Computed values

We ran WC on In3GaP3Sb [Pmm2] and found that its unit-cell volume is 210.5 Å³, its number of atoms in the cell is 8 and its volume per atom is 26.31 Å³.

When Al$_{2}$AsSb [P$\bar{4}$m2, tetragonal] is calculated with GGA-PBE, the conventional cell volume is 106.8 Å³ and the number of atoms in the cell is 4.

When ZrPt2Se4Te2 [P3m1] is calculated with rev-vdW-DF2, the unit cell volume is 212.7 Å³ and the number of atoms in the cell is 9.

We ran GGA-PBEsol on ZrTi$_{3}$Si$_{8}$ (zirconium titanium silicide) [Cm, monoclinic] and found that its unit cell volume is 349.6 Å³ and its number of atoms in the cell is 24.

When intermetallic Nb$_{2}$Pd$_{3}$Ag [P4mm, tetragonal] is calculated with LDA, the unit-cell volume is 93.21 Å³ and the number of formula units Z is 1.

When WNb2S4Se2 [P3m1] is calculated with r2SCAN+D3(BJ), the unit cell volume is 182.8 Å³ and the number of formula units Z is 1.

When rutile SnO2 [P42/mnm] is calculated with GGA-PBE, the unit cell volume (Z = 2) is 75.51 Å³.

When Al$_{2}$SnO$_{5}$ (aluminum tin oxide) [Cmcm, orthorhombic] is calculated with SevenNet-0 (machine-learned potential), the unit-cell volume is 362.6 Å³ and the number of atoms in the cell is 32.